Calculations on Cu4ZrS4 [I-42m] with r²SCAN+D3(BJ) yield a unit cell volume of 323.9 Å³ and a number of atoms in the cell of 18.

Calculations on RbAlO2 (rubidium aluminate) [Fd-3m] with r2SCAN yield a unit-cell volume of 516.8 Å³, a number of atoms in the cell of 32 and a volume per atom of 16.15 Å³.

With PET-OMat-S (machine-learned potential), we obtain for IrAg2Ni [I4/mmm] a volume of the unit cell of 121.2 Å³, a number of atoms in the cell of 8 and a volume per atom of 15.15 Å³.

Calculations on Bi2O2BrCl [Imma] with vdW-DF-cx yield a unit cell volume (24 atoms) of 468.6 Å³.

With r2SCAN, we obtain for K2ThIrO6 [Fm-3m] a unit cell volume of 595.6 Å³, a number of atoms in the cell of 40 and a volume per atom of 14.89 Å³.

With PET-OMat-S (machine-learned potential), we obtain for Mn3Co4Pt [P-4m2] a cell volume V of 94.79 Å³, a number of formula units Z of 1 and a volume per atom of 11.85 Å³.

With PBEsol, we obtain for Cd4Te3S [P-43m] a unit-cell volume of 250.7 Å³, a number of atoms in the cell of 8 and a volume per atom of 31.34 Å³.

Calculations on RbC [P-62m] with r²SCAN+D4 yield a cell volume V (12 atoms) of 325.8 Å³.

With r2SCAN, we obtain for AuOCl [R-3] a unit cell volume (hexagonal axes, Z = 18) of 1049 Å³.

With BEEF-vdW, we obtain for V2MoAl [Immm] a volume of the unit cell (Z = 2) of 115.0 Å³.

Calculations on La4SnSe3 [Pm-3m] with r²SCAN+rVV10 yield a unit cell volume of 240.5 Å³ and a number of formula units Z of 1.

Calculations on SnO2 (tin dioxide) [P3121] with MACE-MPA-0 (machine-learned potential) yield a unit cell volume (9 atoms) of 174.2 Å³.

With MEAM (force field), we obtain for L12 CrNi3 a volume of the conventional unit cell (Z = 1) of 44.46 Å³ and a volume per atom of 11.12 Å³.

Calculations on TiMo3 [Immm] with N12 yield a unit cell volume of 123.2 Å³, a number of formula units Z of 2 and a volume per atom of 15.40 Å³.

Calculations on SrGe4O9 [P321] with r2SCAN yield a unit cell volume of 534.7 Å³ and a number of atoms in the cell of 42.

Calculations on NbNi2 [I4/mmm] with r²SCAN+rVV10 yield a volume of the conventional unit cell (6 atoms) of 77.25 Å³.